Simulation summary

PdCaSeO6 (#149) was studied in r²SCAN shifted to the HSE06 gap, where its long-wavelength refractive index equals 2.20, its ε∞ equals 4.83, its RI at 589 nm equals 2.30, its double refraction at long wavelengths equals 0.278, its birefringence Δn at 589 nm equals 0.339 and its Abbe coefficient equals 15.

Within HSE06, V(Sc) in AlScLa2O6 (#14) is found to have a (+3/+2) thermodynamic transition level below the conduction band edge of 5.82 eV, a (+2/+1) thermodynamic transition level above the valence band edge of 0.41 eV, a (+2/+1) thermodynamic transition level below the conduction band edge of 5.50 eV, a (+1/-3) thermodynamic transition level above the valence band edge of 1.23 eV and a (+1/-3) thermodynamic transition level below the conduction band edge of 4.68 eV.

GdSH (P4/nmm) was studied in WC, where its largest single-site spin moment (m_max) equals 6.946 Bohr magnetons.

Within r²SCAN+U+rVV10, MnH10C8O12 (P-1) is found to have a Js of 0.20 T.